Simulation summary

GaScYGe (space group Amm2, #38) by DFT (r2SCAN) => average Y Bader charge 1.54 e, average Sc Bader charge 1.48 e, average Ga Bader charge -1.33 e, average Ge Bader charge -1.69 e
La2CN3Cl (space group Cmmm, #65), free holes by r²SCAN with spin–orbit coupling => thermoelectric power (TEP) at 900 K with doping of 1e+18 per cubic centimetre 696 uV/K, thermoelectric power (TEP) at 900 K with doping of 1e+19 per cubic centimetre 497 uV/K, thermoelectric power (TEP) at 900 K with doping of 1e+20 per cubic centimetre 300 uV/K, thermoelectric power (TEP) at 900 K with doping of 1e+21 per cubic centimetre 105 uV/K
Mn4TaSc (space group R3m, #160) by r²SCAN with spin–orbit coupling => MAE per unit volume 3.30 MJ/m³, magneto-crystalline anisotropy energy E_MCA 0.46 meV per magnetic atom, anisotropy field 15 T, magnetic hardness parameter √(K/(μ₀M_s²)) 3.75, upper limit of the energy product 59 kJ/m³, spin-only magnetisation 0.54 T
BiInAuNi3 (space group P-6m2, #187), on the lattice of Ni3CuInBi by hybrid DFT (HSE06) => computed energy band gap 0.00 eV
ZrFeBiSrO6 (space group R3, #146) by DFT (PBEsol) (remark: not the ground state; without LO-TO splitting) => highest phonon wavenumber at q = 0 (without LO–TO splitting) 710 cm-1
Ga2O3, Al migration by the interstitial mechanism, β-phase, charge +3 by DFT (r2SCAN) (remark: this method missed its lab check) => barrier height for migration in the [0 0 1] direction 0.75 eV
LiSbF6 (space group R-3, #148) by DFT (r2SCAN) => modulus of elasticity in shear 20 GPa, elastic modulus 44 GPa
Ga2Ca3As4 (space group Pnnm, #58) by r²SCAN with spin–orbit coupling (remark: The undoped crystal's own electrons and holes change the coefficient by 10 μV/K or more up to 10¹⁸ per cm³ at 600 K and up to 10¹⁹ at 900 K, and the second set's often at heavier doping and lower temperature too. Those values, of which some even have their sign reversed, hang on the gap, and on giving electrons and holes the same relaxation time. r2SCAN usually makes a gap too narrow. HSE06 gives these bands a gap of 0.77 eV) => Sa (undoped, 600 K) 139 uV/K, Sa (undoped, 900 K) 174 uV/K, Sb (undoped, 300 K) -369 uV/K
Pt2Rh3Fe4 (space group C2/m, #12) by DFT (r2SCAN) => density of states at the Fermi energy including spin-orbit interaction 0.59 per eV per atom, spin-orbit-corrected cohesive energy E_coh 5.14 eV per atom
PNF2 (space group Cmc2_1, #36), hydrogen interstitial defect (H_i) by hybrid DFT (HSE06) => trap level Et − Ev (+/−) 4.11 eV, trap depth Ec − Et (+/−) 3.55 eV
Pt2PdZrSc2 (space group C2/c, #15), -1% biaxial strain in the (001) plane by MS-PBEl => mean density of states in a window of roughly ±0.4 eV centred on EF 0.499 states/eV per atom
GaInAg2Se4 (space group I-4, #82) by r²SCAN+rVV10 => formation energy -0.51 eV per atom
crystalline W3AlN4 gate on amorphous Al2O3, interfacial oxygen 2 nm⁻² by DFT (r2SCAN) (remark: a learned potential made the glass) => vacuum work function of the separated metal slab 5.171 eV, W_sep (unrelaxed) 2.197 J m⁻²
NbTaSr2O6 (space group Fm-3m, #225) by hybrid DFT (HSE06) => computed E_gap with SO coupling 0.00 eV
Ba2HgO2Br2 (space group C2/m) by r²SCAN+rVV10 shifted to the HSE06 gap => long-wavelength limit of the optical refractive index n∞ 1.92, high-frequency dielectric constant ε∞ 3.67, RI at 589 nm 1.96, zero-frequency electronic birefringence Δn(0) 0.064, birefringence at 589 nm 0.069, Abbe value 33
Ba2LiNTe (space group P4/mmm, #123) by optB86b-vdW (remark: doubtful: it includes the strain energy of another functional's geometry) => formation energy -1.05 eV per atom
Ir6Rh5V (space group Immm, #71) by DFT (r2SCAN) => density of states at the Fermi energy including spin-orbit interaction 0.96 per eV per atom, spin-orbit-corrected cohesive energy E_coh 5.95 eV per atom
AgAlO2 (space group Pna21), +4.5% uniaxial strain along [001], other dimensions held by DFT (r2SCAN) => lowest optical-branch frequency at the BZ center (negative for an imaginary mode) 46.55 cm-1, mean electronic dielectric constant ε∞ 3.891, mean long-wavelength refractive index 1.973
Zn2AgBa8 (space group C2/m, #12) by DFT (r2SCAN) => minimum barium–zinc bond distance d_min 3.33 Å, minimum barium–silver bond distance d_min 3.55 Å
IrCoGeSi3 (space group R3m, #160) by DFT (PBEsol) => formation energy -0.45 eV per atom
Ru2BaGe2 (space group Fddd, #70) by DFT (r2SCAN) => σ_abs/V for a small spherical nanoparticle in water at λ = 400–700 nm 17 μm²/μm³, σ_abs/V for a small spherical nanoparticle in water at λ = 700–1350 nm 6.4 μm²/μm³
Rb2TbBiSe4 (space group P2/m) by r²SCAN+rVV10 => volume 31.0 Å³ per atom
Ir7Cu (space group Fm-3m, #225) by SevenNet-0 (machine-learned potential) => polycrystalline shear modulus in the Voigt-Reuss-Hill approximation 61.63 GPa, polycrystalline Young's modulus (Hill) 173.0 GPa, highest phonon frequency at q = 0 for the cell used in the calculation 158.7 cm-1, VRH Poisson's ratio 0.403, longitudinal acoustic velocity (polycrystalline average) 4.323 km s⁻¹, S-wave velocity of the polycrystalline material 1.742 km s⁻¹
wurtzite-derived ZnSiN2, carbon at the nitrogen position (CN), site 4a at 0.11 0.15 0.41 by r²SCAN with HSE06 band edges => emission bandwidth at room temperature for electron capture by a center of charge 0 0.54 eV
ordered In0.5Ga0.5S (space group P3m1, #156), on the lattice of InGaSe2 by DFT (r2SCAN) => electron effective mass m* 0.22 m₀
SrAu5Sn2 (space group Immm) by DFT (r2SCAN) => σ_abs/V for a small spherical nanoparticle in water at λ = 400–700 nm 22 μm²/μm³, σ_abs/V for a small spherical nanoparticle in water at λ = 700–1350 nm 5.3 μm²/μm³
C20H13N3OS (space group P-1) by r²SCAN+rVV10 => energy above the convex hull 297 meV/atom, atomization energy per atom 5.33 eV per atom, density 1.53 g/cc
RaAtF (space group P4/nmm, #129) by r²SCAN shifted to the HSE06 gap with spin–orbit coupling => long-wavelength limit of the optical refractive index n∞ 2.03, high-frequency dielectric constant ε∞ 4.14, RI at 589 nm 2.11, zero-frequency electronic birefringence Δn(0) 0.011, birefringence at 589 nm 0.014, Abbe value 17
NH4KI2 (space group I4_1/amd, #141) by DFT (r2SCAN) => average K Bader charge 0.84 e, average N Bader charge -1.14 e, average H Bader charge 0.48 e, average I Bader charge -0.81 e
K2CN2 (space group C2/m, #12) by DFT (r2SCAN) => high-frequency dielectric constant ε∞ 2.62, phonon contribution to the static permittivity 3.77, n 1.62, double refraction 0.265, reflectance in the transparent region below the gap 0.056, electronic polarizability αe 7.50 Å³ per formula unit
hexagonal Mg3BN3, -3% biaxial strain in the (0001) plane, other dimensions held by PET-OMat-S (machine-learned potential) => elastic strain energy 18.03 meV/atom, direction-averaged in-plane stress σip (positive for tension) -8.185 GPa
Al3Cu2PtZr3 (space group P-62m, #189) by PBEsol with spin–orbit coupling => resistivity ρ at 300 K 58.0 μΩ·cm